Computed values

compound & symmetry & method & remark & result \\
\hline
Cr6N2AsP & I-42m, no. 121 & DFT-r2SCAN & doubtful & volume of the conventional unit cell 220.8 Å³; number of atoms in the cell 20 \\
RbTiSe2 & C2/c & r2SCAN+rVV10 & - & volume of the conventional unit cell (Z = 4) 506.7 Å³ \\
Zn2PN3 & Cmc21, no. 36 & PBE+D3 & - & volume of the conventional unit cell 251.5 Å³; number of formula units Z 4; volume per atom 10.48 Å³ \\
SrAg10Ga2 & Fmmm, no. 69 & DFT-r2SCAN & - & volume of the conventional unit cell (Z = 4) 979.2 Å³ \\
ordered In0.5Al0.5P & P3m1, no. 156 & DFT-PBEsol & - & volume of the conventional unit cell (4 atoms) 91.23 Å³; volume per atom 22.81 Å³ \\
LiAg3H4F8 & R-3m, no. 166 & DFT-PBEsol & - & volume of the conventional unit cell (hexagonal axes) 593.4 Å³; number of atoms in the cell 48 \\
KIF2 & R-3m, no. 166 & DFT-r2SCAN & - & volume of the conventional unit cell (hexagonal axes, Z = 3) 309.7 Å³; volume per atom 25.81 Å³ \\
Cu3Ta13 & Amm2, no. 38 & DFT-r2SCAN & - & volume of the conventional unit cell (Z = 2) 543.8 Å³; volume per atom 16.99 Å³ \\